At the PBEsol+DMFT level, Gd6CoTe2 [P-62m] (-3% uniaxial strain along [0001]) shows a largest persistent d-electron local moment in the paramagnet of 0.143 μB, a largest unscreened (instantaneous) d-shell local moment of 1.454 μB and a quasiparticle mass enhancement of 1.053.